Formula; Space group; System; Method; Remark; Result
CsRb₂Tl₃F₆; C2/m; -; DFT (r2SCAN); -; "calculated direct gap E_g^dir 3.95 eV; calculated band gap in the presence of spin-orbit coupling 3.68 eV"
Hf₃CSb; Pm3̄m; -; DFT (r2SCAN); -; magnetic moment per atom 0.00 Bohr magnetons per atom
Ga₂Al₂BAs₅; R3m; +0.5% biaxial strain in the (10-10) plane; DFT (r2SCAN); -; "energy difference ΔE with respect to the unstrained lattice 0.562 meV per atom; direction-averaged in-plane stress σ_ip (positive for tension) 0.849 GPa"
CrAsO₄; I4₁md; -; r²SCAN+U; -; "rigidity modulus 122 GPa; elastic modulus 309 GPa; Poisson's ratio 0.27; volumetric mass density 5.51 g/cm³; inverse volume compressibility 218 GPa; A^U 2.6"
Rb₂ZnF₆; Fm3̄m; -; r²SCAN + SOC; -; "magneto-crystalline anisotropy energy density K_MCA -0.0063 MJ/m³; magneto-crystalline anisotropy energy E_MCA -0.0060 meV per magnetic atom"
Ca₃MgZn₂N₂Bi₂; Pm; -; DFT (r2SCAN); -; V/N 21.5 Å³ per atom
BaCaCu₂P₂; P3̄m1; -; DFT (r2SCAN); -; "avg. Bader vol. (Ba) 25.7 Å³; avg. Bader vol. (Ca) 13.2 Å³; avg. Bader vol. (Cu) 16.5 Å³; avg. Bader vol. (P) 26.1 Å³"
KLiRhCl₆; P312; -; hybrid DFT (HSE06); -; calculated direct gap E_g^dir 1.37 eV
Au₄AgSn₃; Pmm2; -; PET-MAD-S 1.6 (machine-learned potential); without LO-TO splitting; top zone-centre optical mode 172 cm^-1
Cu4Zn2Si2Se7S; Pm; -; DFT-PBEsol; doubtful; "average high-frequency dielectric constant 9.360; polarization-averaged long-wavelength refractive index 3.059"
LaScNb₂O₈; I4̄; -; HSE06+BSE; doubtful; "exciton binding energy (lowest direct state) 0.640 eV; lowest optically allowed excitonic transition energy 4.860 eV; BSE refractive index at 589 nm 2.272"
PdCu₄; P4₂/m; -; DFT (r2SCAN); -; N(E_F) 0.30 per eV per atom
BaTi₄O₆; Pmm2; -; r²SCAN+U; -; incompressibility 174 GPa
ScSbSe; P4/nmm; -; Eliashberg theory (on r²SCAN's linear response, with PBEsol's spin-orbit correction); -; "r2SCAN electronic specific heat coefficient γ, including any spin-orbit correction 3.91 mJ/(mol K²); superconducting transition temperature from anisotropic Eliashberg theory in r2SCAN, including any correction for spin-orbit coupling 0.4 K; electron-phonon coupling strength 0.32; r2SCAN-based isotropic Migdal–Eliashberg critical temperature corrected for spin-orbit interaction where applicable 0.0 K; λ⟨ω²⟩ (r2SCAN, with any SOC correction) 120 meV²; Allen–Dynes logarithmic average frequency 16.6 meV"
BaZn₃P₃; Pm3̄n; -; DFT (r2SCAN); -; "reflectance (λ = 450 nm) 33 %; reflectance (λ = 550 nm) 25 %; reflectance (λ = 633 nm) 20 %; reflectance (λ = 650 nm) 18 %"
KCuHfS3; Cmcm; -; r²SCAN+rVV10; -; incompressibility 49 GPa
LaMgZr2; P4mm; -; DFT (r2SCAN); -; "colour parameter L* 84; a* 0.00; CIELAB yellow-blue coordinate b* 4; chroma (C*_ab) 4"
InTeS2; R-3m; -; DFT-PBEsol; -; softest optical mode frequency at q = 0 (negative if unstable) 60.60 cm^-1
MgO; -; Hᵢ diffusion, rock-salt, singly positive; RPA+ on r²SCAN's orbitals; this method missed its lab check; migration energy barrier for 3D percolation 0.43 eV
CdGe0.625Si0.375P2; I-42d; random alloy; DFT (r2SCAN); -; "alloy formation energy relative to the end members 1.1 meV per atom; regular-solution interaction parameter 0.019 eV per shared site; volumetric mass density 4.35 g/cm³; relative excess volume V^E/V_Vegard 0.0 %"
Mn₂CoS₂O₄; Cm; +1.6% uniaxial strain along [010]; PBEsol+DMFT; -; "largest lasting magnetic moment of any d shell in the paramagnetic regime 3.054 Bohr magnetons; maximum instantaneous local moment of a d shell 3.265 Bohr magnetons"
NaReH₂Cl₈; P1̄; -; r²SCAN+rVV10; -; valence-band separation E_v1 − E_v2 within the VBM spin channel 0.10 eV
Sr₃AlP₃; Cmce; Al interstitial; hybrid DFT (HSE06); further charges may be stable; "trap level E_t − E_v (3+/+) 1.29 eV; trap depth E_c − E_t (3+/+) 0.50 eV"
Ta3WMo8; Immm; -; DFT (r2SCAN); -; N(E_F) including spin-orbit coupling 0.44 per eV per atom